Nb2NiRuSn2 (space group I-42d), N at the Sn position (N_Sn), defect formation energy minimized over growth conditions | r2SCAN with HSE06 band edges (remark: further charges may be stable) | energy of formation for net charge +1 with the electron chemical potential at the VBM 5.64 eV | energy of formation for net charge 0 with the electron chemical potential at the VBM 6.01 eV | energy of formation for net charge -3 with the electron chemical potential at the VBM 7.81 eV
inverse spinel MgGa2O4 (space group Imma), Ga self-interstitial (Ga_i), defect formation energy minimized over growth conditions | r2SCAN with HSE06 band edges (remark: further charges may be stable) | energy of formation for net charge +3 with the electron chemical potential at the VBM -5.37 eV | energy of formation for net charge +1 with the electron chemical potential at the VBM 1.83 eV
Ca2GeSiN4 (space group I-4), Al at the Ge position (Al_Ge), Δμ from equilibrium with the host's decomposition products | r2SCAN with HSE06 band edges | energy of formation for net charge +3 with the electron chemical potential at the VBM 1.34 eV | energy of formation for net charge +2 with the electron chemical potential at the VBM 1.35 eV | energy of formation for net charge 0 with the electron chemical potential at the VBM 2.03 eV | energy of formation for net charge -1 with the electron chemical potential at the VBM 2.92 eV
GeSi7 (space group P-43m), B at the Ge position (B_Ge), defect formation energy minimized over growth conditions | r2SCAN with HSE06 band edges | energy of formation for net charge 0 with the electron chemical potential at the VBM 1.19 eV | energy of formation for net charge -1 with the electron chemical potential at the VBM 1.24 eV
Sr7GeN6 (space group Pbcn), Ge vacancy (V_Ge), Δμ from equilibrium with the host's decomposition products | r2SCAN with HSE06 band edges | energy of formation for net charge +4 with the electron chemical potential at the VBM -0.33 eV | energy of formation for net charge +3 with the electron chemical potential at the VBM 0.19 eV | energy of formation for net charge +2 with the electron chemical potential at the VBM 1.63 eV | energy of formation for net charge +1 with the electron chemical potential at the VBM 2.62 eV | energy of formation for net charge -1 with the electron chemical potential at the VBM 5.92 eV | energy of formation for net charge -2 with the electron chemical potential at the VBM 8.13 eV
Ag2MgGeO4 (space group I-4), H in an interstitial position (H_i), Δμ from equilibrium with the host's decomposition products | r2SCAN with HSE06 band edges | energy of formation for net charge +1 with the electron chemical potential at the VBM -0.24 eV | energy of formation for net charge 0 with the electron chemical potential at the VBM 1.69 eV
tetragonal BaTiO3 (space group P4mm), Mo on Ti's site, in the growth that favours it most | r2SCAN with HSE06 band edges (remark: further charges may be stable; By its imaginary polar vibration the perfect crystal would distort at 0 K, and these numbers are for the undistorted form) | energy of formation for net charge +2 with the electron chemical potential at the VBM -5.09 eV | energy of formation for net charge +1 with the electron chemical potential at the VBM -2.62 eV | energy of formation for net charge 0 with the electron chemical potential at the VBM 0.15 eV | energy of formation for net charge -1 with the electron chemical potential at the VBM 2.84 eV
2H-WS2 (space group P63/mmc), Ni at the W position (Ni_W), defect formation energy minimized over growth conditions | r2SCAN+rVV10 with HSE06 band edges | energy of formation for net charge -4 with the electron chemical potential at the VBM 8.82 eV
La2CuGaSe5 (space group Cmc21), Ga on Cu's site, in the growth that favours it most | r2SCAN+rVV10 with HSE06 band edges (remark: further charges may be stable) | energy of formation for net charge +2 with the electron chemical potential at the VBM -1.24 eV | energy of formation for net charge +1 with the electron chemical potential at the VBM -0.28 eV | energy of formation for net charge 0 with the electron chemical potential at the VBM 0.90 eV
cubic antiperovskite Ca3GeO (space group Pm-3m), Ca vacancy, in the growth that favours it most | r2SCAN with HSE06 band edges | energy of formation for net charge 0 with the electron chemical potential at the VBM 0.63 eV | energy of formation for net charge -1 with the electron chemical potential at the VBM 0.64 eV | energy of formation for net charge -2 with the electron chemical potential at the VBM 0.65 eV
Ba2LaTaO6 (space group P21/c), interstitial H, in the growth that favours it most | r2SCAN with HSE06 band edges | energy of formation for net charge +1 with the electron chemical potential at the VBM -1.81 eV | energy of formation for net charge -1 with the electron chemical potential at the VBM 5.84 eV
Sr2P6O17 (space group P21), Cl at the O position (Cl_O), under growth conditions most conducive to the defect, on the 2a site at (0.46, 0.52, 0.56) | r2SCAN with HSE06 band edges | energy of formation for net charge +1 with the electron chemical potential at the VBM -2.12 eV | energy of formation for net charge 0 with the electron chemical potential at the VBM 2.58 eV | energy of formation for net charge -1 with the electron chemical potential at the VBM 6.40 eV
Zn2Si2AsP3 (space group C2), Ho at the Zn position (Ho_Zn), defect formation energy minimized over growth conditions | r2SCAN with HSE06 band edges | energy of formation for net charge +1 with the electron chemical potential at the VBM 1.52 eV | energy of formation for net charge 0 with the electron chemical potential at the VBM 3.27 eV | energy of formation for net charge -1 with the electron chemical potential at the VBM 5.25 eV | energy of formation for net charge -2 with the electron chemical potential at the VBM 7.82 eV
Rb2CuTaSe4 (space group Fddd), Ta vacancy (V_Ta), defect formation energy minimized over growth conditions | r2SCAN+rVV10 with HSE06 band edges (remark: further charges may be stable) | energy of formation for net charge +3 with the electron chemical potential at the VBM 1.42 eV | energy of formation for net charge +2 with the electron chemical potential at the VBM 0.73 eV | energy of formation for net charge +1 with the electron chemical potential at the VBM 0.58 eV | energy of formation for net charge 0 with the electron chemical potential at the VBM 1.62 eV | energy of formation for net charge -1 with the electron chemical potential at the VBM 3.23 eV | energy of formation for net charge -2 with the electron chemical potential at the VBM 5.91 eV
Hf3ZrO8 (space group P1), interstitial Zr, in the growth that favours it most | r2SCAN with HSE06 band edges (remark: further charges may be stable) | energy of formation for net charge +3 with the electron chemical potential at the VBM -5.59 eV | energy of formation for net charge +2 with the electron chemical potential at the VBM -1.96 eV | energy of formation for net charge +1 with the electron chemical potential at the VBM 1.74 eV | energy of formation for net charge 0 with the electron chemical potential at the VBM 5.77 eV
RbH2PO3 (space group P21/c), F at the O position (F_O), 4e site (0.45, 0.51, 0.85), in equilibrium with the decomposition products of the host | r2SCAN with HSE06 band edges (remark: further charges may be stable) | energy of formation for net charge +1 with the electron chemical potential at the VBM -2.85 eV | energy of formation for net charge 0 with the electron chemical potential at the VBM 2.47 eV | energy of formation for net charge -1 with the electron chemical potential at the VBM 6.83 eV
Na8Ga2O7 (space group P21/c), Na vacancy (V_Na), 4e site at (0.16, 0.5, 0.48), most favorable growth conditions for the defect | r2SCAN with HSE06 band edges (remark: further charges may be stable) | energy of formation for net charge +1 with the electron chemical potential at the VBM 1.71 eV | energy of formation for net charge 0 with the electron chemical potential at the VBM 0.92 eV | energy of formation for net charge -1 with the electron chemical potential at the VBM 2.57 eV
MgCuP (space group Pnma), Cu antisite on the Mg site (Cu_Mg), defect formation energy minimized over growth conditions | r2SCAN with HSE06 band edges | energy of formation for net charge 0 with the electron chemical potential at the VBM 0.79 eV | energy of formation for net charge -1 with the electron chemical potential at the VBM 0.80 eV
HgZn2S3 (space group Fdd2), H in an interstitial position (H_i), defect formation energy minimized over growth conditions | r2SCAN with HSE06 band edges (remark: further charges may be stable) | energy of formation for net charge +1 with the electron chemical potential at the VBM 0.12 eV | energy of formation for net charge -1 with the electron chemical potential at the VBM 4.25 eV
SbSiTe3 (space group R-3), O on Te's site, in the growth that favours it most | r2SCAN+rVV10 with HSE06 band edges | energy of formation for net charge 0 with the electron chemical potential at the VBM 2.38 eV | energy of formation for net charge -1 with the electron chemical potential at the VBM 3.06 eV | energy of formation for net charge -2 with the electron chemical potential at the VBM 4.03 eV
chalcopyrite AgAlS2 (space group I-42d), Al vacancy (V_Al), defect formation energy minimized over growth conditions | r2SCAN with HSE06 band edges | energy of formation for net charge +3 with the electron chemical potential at the VBM 1.69 eV | energy of formation for net charge +1 with the electron chemical potential at the VBM 1.85 eV | energy of formation for net charge 0 with the electron chemical potential at the VBM 2.67 eV | energy of formation for net charge -2 with the electron chemical potential at the VBM 5.51 eV | energy of formation for net charge -3 with the electron chemical potential at the VBM 7.64 eV
brannerite-type CdV2O6 (space group C2/m), In at the Cd position (In_Cd), defect formation energy minimized over growth conditions | r2SCAN with HSE06 band edges (remark: further charges may be stable) | energy of formation for net charge +1 with the electron chemical potential at the VBM -2.45 eV | energy of formation for net charge 0 with the electron chemical potential at the VBM 0.47 eV | energy of formation for net charge -1 with the electron chemical potential at the VBM 4.77 eV
Ba2AgSb (space group Fm-3m), Sn at the Sb position (Sn_Sb), defect formation energy minimized over growth conditions | r2SCAN+rVV10 with HSE06 band edges | energy of formation for net charge 0 with the electron chemical potential at the VBM 0.42 eV | energy of formation for net charge -1 with the electron chemical potential at the VBM 0.42 eV
InSiP3 (space group Pnma), Ge on P's site, site 8d at 0.1 0.07 0.59, in the growth that favours it most | r2SCAN with HSE06 band edges | energy of formation for net charge 0 with the electron chemical potential at the VBM 0.88 eV | energy of formation for net charge -1 with the electron chemical potential at the VBM 0.89 eV